Computed values

r2SCAN meta-GGA gives hexagonal Mg-Au-In compound Mg₃Au₂In₃ (P6̄2m, #189) a ⟨q_Bader⟩(Mg) of 1.59 e, a ⟨q_Bader⟩(Au) of -1.83 e and a ⟨q_Bader⟩(In) of -0.37 e.

r2SCAN+rVV10 gives triclinic C₁₄H₁₄Mn₂NO₈P (P1̄, #2) a ⟨q_Bader⟩(N) of -1.50 e, a ⟨q_Bader⟩(H) of 0.03 e, a ⟨q_Bader⟩(Mn) of 0.88 e, a ⟨q_Bader⟩(C) of 0.59 e, a ⟨q_Bader⟩(P) of 0.77 e and a ⟨q_Bader⟩(O) of -1.20 e.

r2SCAN+U predicts that monoclinic Ag₃PuI₂F₆ (C2/m, #12) has a ⟨q_Bader⟩(Ag) of 0.53 e, a ⟨q_Bader⟩(Pu) of 2.93 e, a ⟨q_Bader⟩(I) of -0.25 e and a ⟨q_Bader⟩(F) of -0.67 e.

r2SCAN meta-GGA predicts that orthorhombic Ca-Cu-Sn compound Ca₃Cu₆Sn₅ (Immm, #71) has a ⟨q_Bader⟩(Ca) of 1.37 e, a ⟨q_Bader⟩(Cu) of -0.34 e and a ⟨q_Bader⟩(Sn) of -0.42 e.

r2SCAN meta-GGA gives rhombohedral FrBi(SeO₄)₂ (R3̄, #148) a ⟨q_Bader⟩(Fr) of 0.94 e, a ⟨q_Bader⟩(Bi) of 2.17 e, a ⟨q_Bader⟩(Se) of 2.96 e and a ⟨q_Bader⟩(O) of -1.13 e.

r2SCAN meta-GGA predicts that monoclinic Co₂Ge₃ (cobalt germanide) (C2/c, #15) has a ⟨q_Bader⟩(Co) of -0.27 e and a ⟨q_Bader⟩(Ge) of 0.18 e.

r2SCAN+rVV10 gives orthorhombic Ba₃SnO (barium tin oxide) (Imma, #74) a ⟨q_Bader⟩(Ba) of 1.22 e, a ⟨q_Bader⟩(Sn) of -2.16 e and a ⟨q_Bader⟩(O) of -1.49 e.

r2SCAN meta-GGA gives orthorhombic Gd-Pd-Al compound GdPdAl (Pnma, #62) a ⟨q_Bader⟩(Gd) of 1.45 e, a ⟨q_Bader⟩(Pd) of -2.35 e and a ⟨q_Bader⟩(Al) of 0.90 e.

r2SCAN meta-GGA predicts that BaY2Zn6 (P6/mmm) has a ⟨q_Bader⟩(Ba) of 1.05 e, a ⟨q_Bader⟩(Y) of 1.62 e and a ⟨q_Bader⟩(Zn) of -0.72 e.

r2SCAN+rVV10 predicts that triclinic C₁₅H₁₀F₂O (P1̄, #2) has a ⟨q_Bader⟩(C) of 0.12 e, a ⟨q_Bader⟩(H) of 0.08 e, a ⟨q_Bader⟩(O) of -1.19 e and a ⟨q_Bader⟩(F) of -0.70 e.

r2SCAN meta-GGA gives Cu2Au5Al2 (P1) a ⟨q_Bader⟩(Cu) of 0.24 e, a ⟨q_Bader⟩(Au) of -0.83 e and a ⟨q_Bader⟩(Al) of 1.84 e.

r2SCAN+rVV10 gives AlPS4 (C2/m) a ⟨q_Bader⟩(Al) of 2.36 e, a ⟨q_Bader⟩(P) of 1.51 e and a ⟨q_Bader⟩(S) of -0.97 e.

r2SCAN meta-GGA predicts that hexagonal Ca₃ZnIn₃Ge₂ (calcium zinc indium germanide) (P6̄2m, #189) has a ⟨q_Bader⟩(Ca) of 1.36 e, a ⟨q_Bader⟩(Zn) of -0.57 e, a ⟨q_Bader⟩(In) of -0.24 e and a ⟨q_Bader⟩(Ge) of -1.40 e.

r2SCAN meta-GGA gives Y4ZnN2S (P-6m2) a ⟨q_Bader⟩(Y) of 1.75 e, a ⟨q_Bader⟩(Zn) of -1.48 e, a ⟨q_Bader⟩(N) of -2.02 e and a ⟨q_Bader⟩(S) of -1.48 e.

r2SCAN meta-GGA predicts that orthorhombic La₂PdPtGe₄ (lanthanum palladium platinum germanide) (Amm2, #38) has a ⟨q_Bader⟩(La) of 1.58 e, a ⟨q_Bader⟩(Pd) of -0.84 e, a ⟨q_Bader⟩(Pt) of -1.26 e and a ⟨q_Bader⟩(Ge) of -0.26 e.

r2SCAN meta-GGA gives tetragonal La₂Ni₄AlSi₃ (lanthanum nickel aluminum silicide) (P4̄m2, #115) a ⟨q_Bader⟩(La) of 1.51 e, a ⟨q_Bader⟩(Ni) of -0.90 e, a ⟨q_Bader⟩(Al) of 1.47 e and a ⟨q_Bader⟩(Si) of -0.30 e.

r2SCAN meta-GGA predicts that monoclinic La₄Ag₂N (lanthanum silver nitride) (C2/m, #12) has a ⟨q_Bader⟩(La) of 1.12 e, a ⟨q_Bader⟩(Ag) of -1.33 e and a ⟨q_Bader⟩(N) of -1.83 e.

r2SCAN+rVV10 gives rhombohedral C₁₆H₂₄CoKO₁₀ (R3, #146) a ⟨q_Bader⟩(K) of 0.89 e, a ⟨q_Bader⟩(Co) of 0.58 e, a ⟨q_Bader⟩(H) of 0.03 e, a ⟨q_Bader⟩(C) of 0.59 e and a ⟨q_Bader⟩(O) of -1.18 e.

r2SCAN meta-GGA predicts that monoclinic Y-Rh-Sn compound Y₂Rh₂Sn₃ (C2/m, #12) has a ⟨q_Bader⟩(Y) of 1.65 e, a ⟨q_Bader⟩(Rh) of -1.35 e and a ⟨q_Bader⟩(Sn) of -0.21 e.

r2SCAN+rVV10 gives orthorhombic La₆BiAs₄ (lanthanum bismuth arsenide) (Cmcm, #63) a ⟨q_Bader⟩(La) of 1.47 e, a ⟨q_Bader⟩(Bi) of -1.71 e and a ⟨q_Bader⟩(As) of -1.78 e.

r2SCAN+rVV10 gives FrZn2Br5 (P21/m) a ⟨q_Bader⟩(Fr) of 0.87 e, a ⟨q_Bader⟩(Zn) of 1.01 e and a ⟨q_Bader⟩(Br) of -0.58 e.

r2SCAN+rVV10 predicts that monoclinic YbBrCl₂ (C2/m, #12) has a ⟨q_Bader⟩(Yb) of 2.01 e, a ⟨q_Bader⟩(Br) of -0.62 e and a ⟨q_Bader⟩(Cl) of -0.70 e.

r2SCAN meta-GGA predicts that rhombohedral Sc-Ag-In compound Sc₂Ag₄In (R3̄m, #166) has a ⟨q_Bader⟩(Sc) of 1.52 e, a ⟨q_Bader⟩(Ag) of -0.52 e and a ⟨q_Bader⟩(In) of -0.93 e.

r2SCAN meta-GGA predicts that monoclinic Na₂(H₆TeO₆)(SO₄) (Cc, #9) has a ⟨q_Bader⟩(Na) of 0.90 e, a ⟨q_Bader⟩(H) of 0.65 e, a ⟨q_Bader⟩(Te) of 3.49 e, a ⟨q_Bader⟩(S) of 4.07 e and a ⟨q_Bader⟩(O) of -1.33 e.